Computed values

antiperovskite La3AlC / the RPA on formation and cohesion (on r2SCAN's orbitals) / random-phase-approximation (RPA) formation energy -0.19 eV/atom
NbMnSi (P-62m) / the RPA on formation and cohesion (on r2SCAN's orbitals) (remark: from α-Mn) / random-phase-approximation (RPA) formation energy -0.558 eV/atom
ScFe10Si2 (Immm) / the RPA on formation and cohesion (on r2SCAN's orbitals) / random-phase-approximation (RPA) formation energy -0.19 eV/atom / RPA cohesive energy 4.43 eV/atom
L12 TaCo3 (Pm-3m) / the RPA on formation and cohesion (on r2SCAN's orbitals) (remark: from ferromagnetic hcp Co) / random-phase-approximation (RPA) formation energy -0.11 eV/atom
SrSiO3 (Pm-3m) / the RPA on formation and cohesion (on r2SCAN's orbitals) / random-phase-approximation (RPA) formation energy -3.06 eV/atom / RPA cohesive energy 5.73 eV/atom; vs observed: SrSiO3 (C2/c): formation enthalpy -1633.9 kJ/mol (298 K)